Simulation summary

TaPrNaKO5 (space group No. 129), at 300 K
functional: DFT-r2SCAN
cutoff frequency for 50% of the phonon heat transport in 100 nm grains: 55 cm-1
cutoff frequency for 90% of the phonon heat transport in 100 nm grains: 353 cm-1